BLYP gives Ga₂Sn₂S₅ in Pna2₁ a formation energy per atom of -0.61 eV per atom.

DFT-PBEsol gives HfTaGe in Ima2 a formation energy per atom of -0.53 eV per atom.